Simulation summary

We ran DFT-PBEsol on InAlO<sub>3</sub> (Pmn2<sub>1</sub>) and found that its unit-cell volume (Z = 2) is 167.7 Å³ and its volume per atom is 16.77 Å³.
When AgCuGa<sub>2</sub>S<sub>2</sub>Te<sub>2</sub> (C2) is calculated with DFT-PBEsol, the unit cell volume (Z = 2) is 377.6 Å³ and the volume per atom is 23.60 Å³.
We ran DFT-PBEsol on B2 RhIn and found that its unit cell volume is 32.47 Å³ and its number of formula units Z is 1.
We ran DFT-PBEsol on Ba<sub>4</sub>SnGe<sub>3</sub>O<sub>12</sub> (P1) and found that its conventional cell volume is 340.3 Å³ and its number of formula units Z is 1.
We ran rVV10 on Sc2SbAsS6 (Pm) and found that its unit cell volume is 229.7 Å³ and its number of atoms in the cell is 10.
When HfSe<sub>2</sub>S (P2<sub>1</sub>/m) is calculated with HSEsol, the cell volume V (Z = 2) is 177.3 Å³.
We ran rev-vdW-DF2 on CaSn<sub>2</sub>P<sub>2</sub> (R-3m) and found that its conventional cell volume (hexagonal axes) is 369.6 Å³ and its number of atoms in the cell is 15.
We ran DFT-PBE on Fe<sub>2</sub>Co<sub>7</sub>Pd (P3m1) and found that its unit cell volume is 115.7 Å³ and its number of atoms in the cell is 10.
When MgWSe4 (P2/c) is calculated with DFT-PBEsol, the volume of the unit cell is 277.0 Å³ and the number of atoms in the cell is 12.
We ran GFN1-xTB (tight binding) on zirconium diselenide (I4<sub>1</sub>/amd) and found that its unit cell volume (12 atoms) is 311.4 Å³.
When LuScIn<sub>4</sub>S<sub>8</sub> (C2/m) is calculated with DFT-HSE06, the unit cell volume (28 atoms) is 671.7 Å³ and the volume per atom is 23.99 Å³.
We ran DFT-r2SCAN on Li<sub>3</sub>Fe<sub>3</sub>PdO<sub>8</sub> (R-3m) and found that its volume of the unit cell (hexagonal axes) is 440.9 Å³, its number of atoms in the cell is 45 and its volume per atom is 9.797 Å³.
We ran DFT-PBEsol on ZrTiAs (I4/mmm) and found that its volume of the unit cell (Z = 4) is 206.3 Å³ and its volume per atom is 17.19 Å³.
When Y<sub>2</sub>CoAl<sub>3</sub> (R-3m) is calculated with DFT-r2SCAN, the unit cell volume (hexagonal axes, Z = 3) is 342.0 Å³.
When GeSi<sub>3</sub> (Pmmn) is calculated with GFN1-xTB (tight binding), the conventional cell volume is 180.8 Å³ and the number of formula units Z is 2.
When tetradymite-type Bi<sub>2</sub>Se<sub>2</sub>Te is calculated with HSE06+D3(BJ), the unit-cell volume (hexagonal axes, Z = 3) is 433.1 Å³ and the volume per atom is 28.88 Å³.